Calculated properties

melt-quenched amorphous Co-Hf-B (13 at.% Hf and 8 at.% B, balance Co) / r2SCAN (remark: a learned potential made the glass) / mass density: 10.046 g cm⁻³ / formation energy per atom (E_form): -0.035 eV/atom
Ga2CuRh4Ni [P4/mmm] / r2SCAN / electronic density of states at the Fermi level N(EF): 0.47 per eV per atom
Ga2CuAsS2 [I-4m2] / HSE06 / calculated bandgap: 1.2 eV
Mn2Bi3O7 [P21] / r2SCAN+U / average Bader volume of Bi: 19.7 Å³ / average Bader volume of Mn: 9.8 Å³ / average Bader volume of O: 13.8 Å³
Rh2NdGe2 [I4/mmm] / r2SCAN / electronic density of states at the Fermi level N(EF): 0.54 per eV per atom
PuHg2CsCl8 [P-1] / r2SCAN+rVV10 / on-site magnetic moment m_Pu: 4.67 μ_B
NpBPO [Pmc21] / r2SCAN / orbital-resolved DOS at EF for Np 6d (eV⁻¹ per Np atom): 0.11 / orbital-resolved DOS at EF for Np 5f (eV⁻¹ per Np atom): 0.18 / orbital-resolved DOS at EF for B 2p (eV⁻¹ per B atom): 0.090 / orbital-resolved DOS at EF for P 3p (eV⁻¹ per P atom): 0.025 / orbital-resolved DOS at EF for O 2p (eV⁻¹ per O atom): 0.031
RuFe4Sc [F-43m] / r2SCAN / electronic density of states at the Fermi level N(EF): 0.22 per eV per atom
CdNiLa [Cmcm] / r2SCAN+DMFT at 600 K with a fixed double counting, paramagnetic / charge gap of the paramagnetic DMFT solution: 0.0 eV / mass enhancement m*/m from DFT+DMFT: 1.08 / DMFT Sommerfeld coefficient per mole of formula units: 5.0 mJ/(mol K²) / maximum instantaneous local moment along a single axis (DMFT): 0.97 μ_B / largest long-lived local moment along one axis in paramagnetic DMFT: 0.04 μ_B
Al5Mo [C2/c], Sb dopant on a Mo site, 1 in every 6 substituted / r2SCAN+SOC / D(E) averaged from about 0.4 eV below to about 0.4 eV above EF: 0.350 states/eV per atom
ScAl3C3 [P63/mmc] / HSE06 / ion-clamped dielectric constant: 9.06 / refraction index: 3.01 / birefringence Δn: 0.177 / reflectivity below the band gap: 0.251 / electronic polarizability volume: 14.1 Å³ per formula unit
MgSrGe3 [Cmcm], (001)-oriented surface, 6.1 Å thick / r2SCAN / workfunction: 4.0 eV
antifluorite Mg2C, Ni dopant on a Mg site / r2SCAN with HSE06 band edges (remark: further charges may be stable) / ZPL position for electron capture by a center of charge 0: 0.71 eV / Franck–Condon relaxation energy on electron trapping by the 0 charge state: 0.61 eV / mean energy of the phonons coupled to electron capture by a center of charge 0: 42 meV / classical CC-diagram barrier to nonradiative electron trapping by a defect of charge 0: 0.00 eV
PdZnCuO4 [Imma] / r2SCAN shifted to the HSE06 gap / refractive index n along [100] at λ = 589 nm: 2.68 / nb(589 nm): 2.74 / nc(589 nm): 2.74
V4Ta2O9 [P-3c1] / HSE06 / heat of formation: -2.7 eV/atom
PtRhSnO6 [P42nm] / r2SCAN shifted to the HSE06 gap / n∞: 3.26 / ion-clamped dielectric constant: 10.6 / 589 nm refractive index: 1.83 / long-wavelength birefringence: 0.188 / double refraction for 589 nm light: 0.701 / optical absorption edge at 1 μm⁻¹ (direct transitions only): 1.49 eV
TaLaN2S [P4mm] / r2SCAN / ab-plane hole mass: 1.1 mₑ / c-axis hole effective mass: 23 mₑ
HfTa2C3 [Immm] / PBEsol+SOC / a-axis resistivity at 300 K: 15 uOhm cm / b-axis resistivity at 300 K: 16 uOhm cm / ρc(300 K): 17 uOhm cm
Zn5Ir2RhMg2 [P4/mbm] / r2SCAN / average interband contribution to Im(ε) in the 800–2500 nm range: 30
AgCs2HCl6 [P42/mnm] / r2SCAN+rVV10 / electron occupation of the 3p subshell per chlorine atom: 5.5 / mean energy of the filled chlorine 3p states measured from the valence band edge: -1.45 eV
Os4CeP12 [Im-3] / HSE06 / max abs(m) in Ce atomic spheres: 0.90 μ_B
Nb6TaHf [Amm2] / r2SCAN+SOC / D(E) averaged from about 0.4 eV below to about 0.4 eV above EF: 1.332 states/eV per atom
FeMg2BaH8 [P-3m1], (0001)-oriented surface, terminated by H over Ba, from the bulk band edges / HSE06 / surface ionization potential (IP): 5.2 eV
Na3Sr3GaAs4 [P63mc] / r2SCAN+rVV10 shifted to the HSE06 gap / calculated energy difference ΔE (absorption onset minus band gap): 0.22 eV / optical absorption edge at 10 μm⁻¹ (direct transitions only): 2.53 eV / coefficient of direct absorption for 589 nm light: 3.4 per μm / ideal solar cell efficiency η (thickness L = 0.5 μm, direct absorption): 27.1 %